Computed values

- monoclinic lithium dysprosium tetraphosphate (C2/c, monoclinic), T = 600 K: DFT (r2SCAN) lattice thermal conductivity 1.8 W/(m K), k_L (no isotope scattering) 1.8 W/(m K), lattice contribution to the thermal conductivity with 100 nm grains 1.6 W/(m K), thermal diffusivity of the lattice 0.62 mm²/s, volumetric heat capacity at constant volume 2.86 MJ/(m³ K), anharmonic phonon line width in % of frequency (heat-capacity-weighted average) 3.8
- Ta–Ti–Zr–O glass (12.2 at.% Ta, 10.3 at.% Ti, 8.8 at.% Zr and 68.7 at.% O): r2SCAN+rVV10 (remark: a learned potential made the glass; this method failed its lab check; its conductivities tend to be low) AF thermal conductivity at 300 K 0.880 W/(m K), coefficient of thermal diffusivity at 300 K 0.357 mm²/s
- orthorhombic BaBr2·H2O (Pnma, orthorhombic): DFT (r2SCAN) E above hull 0.0 meV atom⁻¹, cohesive energy (E_coh) 3.85 eV atom⁻¹, calculated density 4.10 g/cm3; vs lab value: density 4.18 g/cm³
- triclinic Li4Te3S (P1, triclinic): GW (G0W0 from HSE06) calculated band gap E_g 1.90 eV